We ran PBE+SOC on B1 RbF and found that its cell volume V (8 atoms) is 187.3 Å³.
When Cu [Fm-3m] is calculated with r²SCAN, the cell volume V (4 atoms) is 45.98 Å³ and the volume per atom is 11.49 Å³.
When trigonal YInAl₂O₆ [P-3m1, no. 164] is calculated with MACE-MPA-0 (machine-learned potential), the cell volume V (Z = 1) is 116.8 Å³.
We ran MACE-MPA-0 (machine-learned potential) on tetragonal Mn₆SnGeC₂ [P4/mmm, no. 123] and found that its cell volume V is 119.4 Å³ and its number of atoms in the cell is 10.
We ran PBE+D4 on trigonal AlBAs₂ [P-3m1, no. 164] and found that its cell volume V (8 atoms) is 139.8 Å³.
When tetragonal Ti₄WC₄ [I4/m, no. 87] is calculated with r²SCAN, the cell volume V (Z = 2) is 200.7 Å³.
When LaAu [Pm-3m] is calculated with GGA-PBE, the cell volume V (2 atoms) is 54.30 Å³.
We ran DFT-LDA on tetragonal Mg₂NF [I4₁/amd, no. 141] and found that its cell volume V (Z = 4) is 172.7 Å³.